Formula & Space group & Method & Remark & Result \\
\hline
Dy$_{2}$Si$_{2}$O$_{7}$ (dysprosium pyrosilicate) & C2/m, no. 12 & r²SCAN & another spin order may be lower & net magnetic moment 10.00 μB per formula unit \\
LaCO & C2/m, no. 12 & r2SCAN+rVV10 & - & net magnetic moment 0.00 μB/formula unit \\
double perovskite tricalcium tellurate & - & r²SCAN & - & net moment 0.00 μB per formula unit \\
BeS & P42/mnm & HSE06 & - & magnetic moment per formula unit 0.00 μB \\
Mn$_{3}$Ir$_{5}$ & Cmmm, no. 65 & r²SCAN & - & net moment per formula unit 2.05 μB \\
VCo$_{2}$ & C2/m, no. 12 & LDA & another spin order may be lower & magnetic moment per formula unit 1.22 μB \\
RhCo & Pm-3m, no. 221 & PBEsol & - & magnetic moment 3.15 μB per formula unit \\
YPdSn & Pnma, no. 62 & r2SCAN+rVV10 & - & magnetic moment 0.00 μB/formula unit \\
RbCaBi$_{2}$O$_{6}$ & Pmc2$_{1}$, no. 26 & r²SCAN & - & total magnetic moment 0.00 μB per formula unit \\
CsFeO2 & Ima2 & r2SCAN+rVV10 & - & net moment 0.00 μB per formula unit \\
GdCu5 & P6/mmm & PBEsol & - & net magnetic moment 7.24 μB per formula unit \\
AuCo$_{3}$In$_{4}$ & P3m1, no. 156 & vdW-DF-C09 & another spin order may be lower & total spin moment 3.92 μB/formula unit \\